DFT results

3R β-CuSCN in R3m, native N interstitial | r2SCAN with HSE06 band edges | N_unpaired (q = +1) 0.00 | N_unpaired (q = 0) 1 | N_unpaired (q = -1) 0.00 | N_unpaired (q = -2) 1 | N_unpaired (q = -3) 0.00
tetragonal Cs3Mg2Cl7 in I4/mmm, conduction-band electrons | r2SCAN + SOC | absolute Seebeck coefficient S(T = 900 K) at doping level N = 1e+18 cm⁻³ -538 μV/K | absolute Seebeck coefficient S(T = 900 K) at doping level N = 1e+19 cm⁻³ -341 μV/K | absolute Seebeck coefficient S(T = 900 K) at doping level N = 1e+20 cm⁻³ -156 μV/K
tetragonal Ti3Ru8Al5 in I4mm, substitutional Zn impurity at the Al site (site 1 of 5), 1/10 substitution | DFT-r2SCAN | unit-cell parameter a 4.259 angstrom | c 24.16 angstrom | mean dopant–neighbour distance over the 8 closest atoms 2.620 angstrom | change in average atomic volume -0.023 %
rhombohedral CaMg2Cu9 in R-3m | DFT-r2SCAN | unscreened free-electron (Drude) plasma energy 5.60 eV | smallest principal value of unscreened ħω_p 4.88 eV | lowest plasmon frequency 8.83 eV | quasi-static Q_LSPR (−ε_1/ε_2) at 633 nm 1.6 | solar absorptance at zero transmittance 21 % | daylight transmission at 10 nm thickness 38 %
monoclinic CoTiVO4 in Cm | DFT-r2SCAN | total magnetic moment per atom 0.00 Bohr magnetons per atom
ZrPdIn5 in P4/mmm | DFT-r2SCAN | zz component of the Zr electric-field-gradient tensor in its principal axis system -3.36 ×10²¹ V/m² | zirconium electric field gradient (EFG) asymmetry parameter 0.00 | magnitude of e²qQ/h at the Zr site 14.3 MHz | highest-frequency Zr NQR line 4.29 MHz | zz component of the Pd electric-field-gradient tensor in its principal axis system 0.33 ×10²¹ V/m² | palladium electric field gradient (EFG) asymmetry parameter 0.00
tetragonal TiAg4 in I4/m | rev-vdW-DF2 (remark: doubtful: the average over energy may be far from the value at the Fermi level itself, and can even change the other way) | density of electronic states g(E) within roughly 0.2 eV on either side of the Fermi level 0.733 states/eV per atom
CsSrF3 in P4/mbm, neutral Cs interstitial, 30-atom cell | DFT-r2SCAN | maximum atomic displacement in the host lattice 1.457 angstrom
Y6C3SeS2 in C2/m | DFT-r2SCAN | bulk elastic modulus 108 GPa
tetragonal IrPdZnAl in P4mm | DFT-r2SCAN | modulus of rigidity 83.9 GPa | Young modulus 221 GPa | Poisson's ratio (μ) 0.32 | ρ 11.8 g/cm^3 | bulk modulus (K) 199 GPa | elastic anisotropy index Aᵁ 0.66
LiNbO3-type FeInO3 | DFT-r2SCAN | ρ 6.43 g/cm^3 | energy above the convex hull of competing phases 48 meV per atom | E_coh 4.84 eV per atom
marshite (CuI), (100) slab | r2SCAN+rVV10 (remark: may be polar) | surface energy per unit area 1.11 J m⁻²